Simulation summary

TlCoZrSe₃ (P2₁/m, #11) | HSE06 | calculated band gap 1.03 eV
YPt₆Sb (P4/mmm, #123) | r2SCAN | calculated band gap 0.00 eV